First-principles data

Q: What does r²SCAN give for ZrTiN (Imma)?
A: The unit-cell volume is 174.4 Å³ and the number of formula units Z is 4.